Simulation summary

According to r²SCAN, Sr₅InGa₄ (P4/mmm, #123) has an electrons per atom (filled shells, In 5s) of 1.6, a band centre from the Fermi level (filled shells, In 5s) of -5.16 eV, an electrons per atom (filled shells, In 5p) of 2.6, a band centre from the Fermi level (filled shells, In 5p) of -1.28 eV, an electrons per atom (filled shells, Ga 4s) of 1.7 and a band centre from the Fermi level (filled shells, Ga 4s) of -5.75 eV.
At the r²SCAN level, RuRh (P-6m2) shows an electrons per atom (filled shells, Ru 4d) of 7.2, a band centre from the Fermi level (filled shells, Ru 4d) of -3.27 eV, an electrons per atom (filled shells, Rh 4d) of 8.1 and a band centre from the Fermi level (filled shells, Rh 4d) of -3.54 eV.
According to r²SCAN, Sc₃CuAu₂In₃ (P-62m, #189) has an electrons per atom (filled shells, In 5s) of 1.2, a band centre from the Fermi level (filled shells, In 5s) of -6.21 eV, an electrons per atom (filled shells, In 5p) of 2.6 and a band centre from the Fermi level (filled shells, In 5p) of -3.08 eV.
At the r²SCAN level, Ca₃PdIn₃Sn₂ (P-62m, #189) shows an electrons per atom (filled shells, Pd 4d) of 9.4, a band centre from the Fermi level (filled shells, Pd 4d) of -2.93 eV, an electrons per atom (filled shells, In 5s) of 1.2, a band centre from the Fermi level (filled shells, In 5s) of -5.63 eV, an electrons per atom (filled shells, In 5p) of 2.4 and a band centre from the Fermi level (filled shells, In 5p) of -2.74 eV.
At the r²SCAN level, Ti₁₂IrIn₃ (P4/mmm, #123) shows an electrons per atom (filled shells, Ti 3d) of 2.9, a band centre from the Fermi level (filled shells, Ti 3d) of -1.50 eV, an electrons per atom (filled shells, Ir 5d) of 7.9, a band centre from the Fermi level (filled shells, Ir 5d) of -3.54 eV, an electrons per atom (filled shells, In 5s) of 1.2 and a band centre from the Fermi level (filled shells, In 5s) of -6.37 eV.
According to r²SCAN, HfTiSbP (P-3m1) has an electrons per atom (filled shells, Sb 5p) of 3.6, a band centre from the Fermi level (filled shells, Sb 5p) of -3.12 eV, an electrons per atom (filled shells, P 3p) of 3.8 and a band centre from the Fermi level (filled shells, P 3p) of -4.28 eV.
According to r²SCAN, Sc4Au2In5 (P2/m) has an electrons per atom (filled shells, In 5p) of 2.3 and a band centre from the Fermi level (filled shells, In 5p) of -2.76 eV.
According to r²SCAN, Mg2In5Ga2 (P-1) has an electrons per atom (filled shells, Ga 4p) of 2.4 and a band centre from the Fermi level (filled shells, Ga 4p) of -3.14 eV.